CoIn2Se4 [I-42m] | r2SCAN+rVV10 | electrons per atom (filled shells, Co 3d) 7.4 | band centre from the valence band top (filled shells, Co 3d) -2.21 eV | electrons per atom (filled shells, In 5s) 1.0 | band centre from the valence band top (filled shells, In 5s) -5.94 eV | electrons per atom (filled shells, In 5p) 1.6 | electrons per atom (filled shells, Se 4p) 4.6
HfSb2 [Pnnm] | r²SCAN | electrons per atom (filled shells, Hf 5d) 3.2 | band centre from the Fermi level (filled shells, Hf 5d) -2.72 eV | electrons per atom (filled shells, Sb 5s) 1.6 | band centre from the Fermi level (filled shells, Sb 5s) -9.71 eV | electrons per atom (filled shells, Sb 5p) 3.4 | band centre from the Fermi level (filled shells, Sb 5p) -3.38 eV
KCu2Mg2V3O12 [C2/c] | r2SCAN+U | electrons per atom (filled shells, O 2p) 5.0 | band centre from the valence band top (filled shells, O 2p) -2.46 eV
RbLaPo2 [R-3m] | r2SCAN+rVV10 | electrons per atom (filled shells, Rb 4p) 6.0 | band centre from the valence band top (filled shells, Rb 4p) -10.97 eV | electrons per atom (filled shells, La 5d) 1.8 | band centre from the valence band top (filled shells, La 5d) -1.70 eV | electrons per atom (filled shells, La 4f) 0.2 | band centre from the valence band top (filled shells, La 4f) -0.71 eV
Ru2AlGe [P4/mmm] | r²SCAN | electrons per atom (filled shells, Ru 4d) 7.6 | band centre from the Fermi level (filled shells, Ru 4d) -2.35 eV | electrons per atom (filled shells, Al 3p) 2.0 | band centre from the Fermi level (filled shells, Al 3p) -3.98 eV | electrons per atom (filled shells, Ge 4s) 1.2 | band centre from the Fermi level (filled shells, Ge 4s) -9.97 eV
Sc5Co4Zn [P4/mmm] | r²SCAN | electrons per atom (filled shells, Sc 3d) 2.0 | band centre from the Fermi level (filled shells, Sc 3d) -1.63 eV | electrons per atom (filled shells, Co 3d) 7.9 | band centre from the Fermi level (filled shells, Co 3d) -1.67 eV | electrons per atom (filled shells, Zn 3d) 9.9 | band centre from the Fermi level (filled shells, Zn 3d) -7.24 eV
Y2Cu3In5 [Ibam] | r²SCAN | electrons per atom (filled shells, Y 4d) 2.1 | band centre from the Fermi level (filled shells, Y 4d) -1.97 eV | electrons per atom (filled shells, Cu 3d) 9.7 | band centre from the Fermi level (filled shells, Cu 3d) -3.29 eV | electrons per atom (filled shells, In 5s) 1.1 | band centre from the Fermi level (filled shells, In 5s) -5.99 eV
Y3Ni2Cu9 [Immm] | r²SCAN | electrons per atom (filled shells, Y 4d) 2.3 | band centre from the Fermi level (filled shells, Y 4d) -2.71 eV | electrons per atom (filled shells, Ni 3d) 9.0 | band centre from the Fermi level (filled shells, Ni 3d) -1.61 eV | electrons per atom (filled shells, Cu 3d) 9.7 | band centre from the Fermi level (filled shells, Cu 3d) -3.23 eV
Rb2KAsO4 [I-42m] | r²SCAN | electrons per atom (filled shells, As 4p) 1.2 | band centre from the valence band top (filled shells, As 4p) -3.67 eV | electrons per atom (filled shells, O 2p) 5.1 | band centre from the valence band top (filled shells, O 2p) -1.46 eV
Mg2Pt3Si2 [R3m] | r²SCAN | electrons per atom (filled shells, Pt 5d) 9.2 | band centre from the Fermi level (filled shells, Pt 5d) -4.41 eV | electrons per atom (filled shells, Si 3p) 3.2 | band centre from the Fermi level (filled shells, Si 3p) -4.57 eV
Y2AgAu2 [P4/mbm] | r²SCAN | electrons per atom (filled shells, Y 4d) 2.1 | band centre from the Fermi level (filled shells, Y 4d) -2.56 eV | electrons per atom (filled shells, Ag 4d) 9.8 | band centre from the Fermi level (filled shells, Ag 4d) -4.61 eV | electrons per atom (filled shells, Au 5d) 9.6 | band centre from the Fermi level (filled shells, Au 5d) -5.26 eV
KAc2PaSe6 [R3] | r2SCAN+rVV10 | electrons per atom (filled shells, K 3p) 6.0 | band centre from the valence band top (filled shells, K 3p) -12.65 eV | electrons per atom (filled shells, Ac 6d) 1.7 | electrons per atom (filled shells, Ac 5f) 0.4 | band centre from the valence band top (filled shells, Ac 5f) -2.00 eV | electrons per atom (filled shells, Pa 6d) 2.7